[DFT-PBE] nickel: unit cell volume (4 atoms) = 43.52 Å³
[AM05] YNi2P2 (I4/mmm): unit cell volume (Z = 2) = 135.7 Å³
[DFT-HSE06] Ba4Hf3TiO12 (#38): unit cell volume = 568.8 Å³, number of atoms in the cell = 40, volume per atom = 14.22 Å³
[DFT-r2SCAN] LiNiS2 (#122): unit cell volume (Z = 4) = 298.4 Å³, volume per atom = 18.65 Å³
[PET-OMat-S (machine-learned potential)] In2GaPSb2 (#156): unit cell volume (Z = 1) = 185.6 Å³
[DFT-PBEsol] Tl2TiFCl4 (#123): cell volume V = 209.1 Å³, number of atoms in the cell = 8, volume per atom = 26.13 Å³
[DFT (LDA)] nickel disilicide (#139): unit-cell volume = 73.19 Å³, number of formula units Z = 2
[rigid-ion Morse (force field)] antifluorite lithium oxide: cell volume (Z = 4) = 98.83 Å³, volume per atom = 8.236 Å³
[PET-MAD-S 1.6 (machine-learned potential)] strontium subnitride (#166): conventional cell volume (hexagonal axes, 9 atoms) = 263.4 Å³
[DFT-PBEsol] Cd2Zn3Se5 (#119): cell volume V = 490.7 Å³, number of formula units Z = 2
[DFT-r2SCAN] Sr2NiPd3Sn4 (#115): cell volume V = 227.4 Å³, number of atoms in the cell = 10
[DFT (LDA)] K2O (R-3m) (remark: doubtful: it relaxed to a cell whose proportions differ from the given one's by over 8%): cell volume V (hexagonal axes) = 391.7 Å³, number of formula units Z = 6, volume per atom = 21.76 Å³
[DFT-r2SCAN] Ta4ReSi3 (#140): unit cell volume = 489.0 Å³, number of atoms in the cell = 32
[SevenNet-l3i5 (machine-learned potential)] MnFe4 (#166): unit cell volume (hexagonal axes, Z = 3) = 170.8 Å³, volume per atom = 11.39 Å³
[DFT (LDA)] InSc3N4 (Imm2): unit cell volume = 212.3 Å³, number of formula units Z = 2
[PET-OMat-S+D3(BJ) (machine-learned potential)] Hf3S5Te (#146): unit cell volume (hexagonal axes) = 627.2 Å³, number of atoms in the cell = 27
[DFT-PBEsol] Mg3Y3LuCo2 (Pm): unit cell volume = 204.0 Å³, number of atoms in the cell = 9
[DFT-r2SCAN] TmPd2Ge2 (#139): cell volume = 178.7 Å³, number of formula units Z = 2
[MACE-MPA-0 (machine-learned potential)] Sc4GeO8 (#12): unit-cell volume = 320.4 Å³, number of atoms in the cell = 26
[r2SCAN+SOC] TiMoN (#129): unit cell volume = 70.75 Å³, number of formula units Z = 2, volume per atom = 11.79 Å³
[PET-OMAD-S (machine-learned potential)] Zr2Ta4Mo2Si3Ge (#5): cell volume V = 390.7 Å³, number of formula units Z = 2
[DFT-r2SCAN] Y4BiTe3 (#65): cell volume V (Z = 2) = 477.9 Å³, volume per atom = 29.87 Å³
[DFT-r2SCAN] CsAgCl2 (#10): volume of the unit cell (Z = 1) = 135.5 Å³, volume per atom = 33.87 Å³
[DFT-PBEsol] MgWSe4 (#13): unit cell volume = 277.1 Å³, number of atoms in the cell = 12